First-principles data

Within r2SCAN+rVV10, BaSrSiS4 (space group P21/m, No. 11) is found to have an electron mass (at 7° from the normal to the ab plane) of 0.57 m_e, an electron mass (at 7° from a) of 1.9 m_e and an electron mass (along b) of 2.1 m_e. Within HSE06, In2PSb (space group R3m, No. 160) is found to have a lowest optical phonon at the zone centre (negative if imaginary) of 31.51 cm⁻¹. SrNi6Ga12 (space group R-3m, No. 166) was studied in r²SCAN, where its plasma frequency equals 2.07 eV, its rms Fermi velocity equals 3.22 ×10⁵ m/s, its resistivity times mean free path equals 40.6 ×10⁻¹⁶ Ω m², its lowest plasma frequency equals 2.02 eV, its highest plasma frequency equals 2.15 eV and its resistivity times mean free path along best axis equals 37.9 ×10⁻¹⁶ Ω m². Within r2SCAN+rVV10, I-42d CuGaSe2(103) on I-42d AgAlS2(103) is found to have a work of separation of 1.67 J/m², a shortest distance across of 2.30 Å and an interface dipole of -0.66 eV. Within r2SCAN+rVV10, BiSb2S5 (space group P-1, No. 2) is found to have a volume of 27.5 Å³ per atom. YAgP2 (space group P4/nmm, No. 129) was studied in r²SCAN, where its interband ε2 (0.5 eV) equals 15, its interband ε2 (0.75 eV) equals 19, its interband ε2 (1 eV) equals 13, its interband ε2 (1.25 eV) equals 11, its interband ε2 (1.5 eV) equals 9.3 and its interband ε2 (2 eV) equals 9.7. Within r2SCAN with HSE06 band edges, an Os3Lu/a-HfO2 gate stack (remark: a learned potential made the glass; doubtful) is found to have a hole barrier of 4.103 eV. Within PET-MAD-S 1.6 (machine-learned potential), WTa6 (space group C2/m, No. 12) is found to have an energy of formation of -0.02 eV per atom. Rb2Cu2SnTe4 (space group Ibam, No. 72) was studied in r²SCAN, where its volume equals 33.3 Å³ per atom. A magnesium vacancy defect in Mg2TeSe (space group Cm, No. 8) (2a site (0.23, 0, 0.74), most favorable growth conditions for the defect) was studied in r2SCAN+rVV10 with HSE06 band edges, where its formation energy with Fermi level in mid gap equals 1.66 eV. Within HSE06, monoclinic WO3 (space group P21/c) (-1% uniaxial strain along [100]) is found to have a lowest optical phonon at the zone centre (negative if imaginary) of 41.68 cm⁻¹. TaMo2SiC4 (space group P3m1, No. 156) was studied in LDA+SOC (remark: doubtful: it includes the strain energy of another functional's geometry), where its energy of formation equals 0.26 eV per atom. Within HSE06, Cs2Se5 (space group C2/m, No. 12) is found to have a computed band gap of 1.62 eV. Within r²SCAN, Ca2NiPt4Ga3 (space group P-4m2) is found to have a bulk modulus of 123 GPa. Sr2GaTaO6 (space group I4/m) was studied in r²SCAN, where its energy of formation equals -3.05 eV per atom. kyanite (Al2SiO5) (-2.4% (100) biaxial strain) was studied in PBEsol, where its mean electron mass equals 0.41 electron masses. Within r2SCAN+rVV10 with HSE06 band edges, the Sr2SnS4(010)/PbS(110) heterointerface, lattice match 2 is found to have a valence offset (film less substrate) of -1.07 eV and a conduction offset (film less substrate) of 2.07 eV. Na3VO2(HIO6)·5H2O (space group P-1, No. 2) was studied in HSE06, where its computed band gap equals 4.57 eV. Within HSE06, the (1-11) facet of C16H12NiO12 (space group P-1, No. 2) (H2O (out of H2O2) termination above half a plane of H, O (out of H2O2) and H2O, from the bulk band edges) is found to have a surface electron affinity of 3.64 eV. The (01-18) facet of Dy4Se3 (space group R-3m, No. 166) was studied in r²SCAN (remark: on (01−18), next to Dy), where its barrier to splitting adsorbed H2 in r2SCAN equals 0.04 eV, its energy of H2's fragments side by side in r2SCAN equals -1.80 eV and its transition-state energy for splitting H2 in r2SCAN equals -0.13 eV. Within r2SCAN with HSE06's shift, a-Sb33Te67 (at.%) (remark: a learned potential made the glass; this method failed a lab check: Tauc gap, between like materials) is found to have a computed Tauc gap of 0.587 eV. Within r²SCAN, Ca2Pt5Ag5 (space group Pmmm) is found to have a mean Bader basin volume (Ca) of 14.3 Å³, a mean Bader basin volume (Pt) of 22.3 Å³ and a mean Bader basin volume (Ag) of 18.2 Å³. Within r²SCAN, Ni4Al3Ge (space group R3, No. 146) is found to have a nearest neighbours (Ni–Ge) of 2.35 Å and a nearest neighbours (Ni–Al) of 2.41 Å. InGaAl2P2Sb2 (space group P2) was studied in MACE-MPA-0 (machine-learned potential), where its energy of formation equals -0.26 eV per atom.